[DFT (r2SCAN)] Tl2CdCl4 [I4/mmm]: ρ_calc = 5.182 g/cm^3, mean distance to the closest neighbouring atom = 2.732 Å, lattice parameter a = 5.194 Å, c lattice constant = 15.75 Å, Tl-site bond length averaged over the 9 nearest neighbours = 3.498 Å
[DFT (r2SCAN)] ClCu3GeS3 [R3m, #160]: ρ_calc = 4.22 g/cm^3, energy above the lowest-energy combination of other phases = 55 meV/atom
[r2SCAN+D4] α-hafnium nitride iodide: ρ_calc = 7.32 g/cm^3, energy above the lowest-energy combination of other phases = -123 meV/atom
[DFT (r2SCAN)] Sr2TaMoO6 [P21/c]: ρ_calc = 6.99 g/cm^3, energy above the lowest-energy combination of other phases = 8 meV/atom, atomisation energy per atom = 6.40 eV/atom
[r2SCAN+rVV10] Li2MgO4Zr [I-4m2, #119]: ρ_calc = 4.09 g/cm^3, energy above the lowest-energy combination of other phases = 15 meV/atom, atomisation energy per atom = 5.79 eV/atom
[DFT-PBE] BrClDy2O2 [P4/nmm, #129]: ρ_calc = 6.44 g/cm^3, energy above the lowest-energy combination of other phases = 22 meV/atom
[DFT (r2SCAN)] La2FeSb4 [P-4m2]: ρ_calc = 6.81 g/cm^3, energy above the lowest-energy combination of other phases = 61 meV/atom, atomisation energy per atom = 4.07 eV/atom, D(E_F) = 0.63 per eV per atom
[DFT (r2SCAN)] Pb4Rb4Sn5 [I4mm, #107]: ρ_calc = 5.28 g/cm^3, energy above the lowest-energy combination of other phases = -4 meV/atom, atomisation energy per atom = 2.62 eV/atom
[DFT (r2SCAN)] Ge2La2OsRh [P-4m2, #115]: ρ_calc = 8.97 g/cm^3, energy above the lowest-energy combination of other phases = 56 meV/atom, atomisation energy per atom = 5.63 eV/atom, D(E_F) = 0.53 per eV per atom
[DFT (r2SCAN)] BaK2Nb2O7 [I4/mmm, #139]: ρ_calc = 4.81 g/cm^3, energy above the lowest-energy combination of other phases = -27 meV/atom, atomisation energy per atom = 5.92 eV/atom
[DFT (r2SCAN)] Ag6Po4Tl [I4/mmm, #139]: ρ_calc = 9.11 g/cm^3, energy above the lowest-energy combination of other phases = 58 meV/atom, atomisation energy per atom = 2.55 eV/atom, D(E_F) = 0.29 per eV per atom
[DFT-PBE] BCa2N5 [R-3m, #166]: ρ_calc = 2.12 g/cm^3, energy above the lowest-energy combination of other phases = 21 meV/atom, atomisation energy per atom = 5.29 eV/atom
[r2SCAN+D4] gallium triiodide (GaI3) [Cmcm, #63]: ρ_calc = 4.32 g/cm^3, energy above the lowest-energy combination of other phases = 62 meV/atom; vs observed: GaI3 (phase not stated): density 4.5 g/cm³
[DFT (r2SCAN)] NiIr [P4/mmm]: ρ_calc = 16.80 g/cm^3, atomisation energy per atom = 5.83 eV/atom
[DFT (r2SCAN)] CaHf2S4 [P2/m]: ρ_calc = 5.81 g/cm^3, energy above the lowest-energy combination of other phases = 42 meV/atom, atomisation energy per atom = 5.73 eV/atom, D(E_F) = 0.32 per eV per atom
[DFT (r2SCAN)] PRhTh [I41md, #109]: ρ_calc = 10.20 g/cm^3, energy above the lowest-energy combination of other phases = 6 meV/atom, D(E_F) = 0.55 per eV per atom